Calculated properties

Calculations on Zn on Ga's site next to a vacancy of Ga in InGaZnO4 (P2/m) (an ordered alloy) with hybrid DFT (HSE06) (remark: the host may rearrange around Zn_Ga–v_Ga(+2); Zn_Ga–v_Ga(+2) has rearranged away from the named sites; shallow levels aren't counted) yield a most positive stable charge state of 2 e.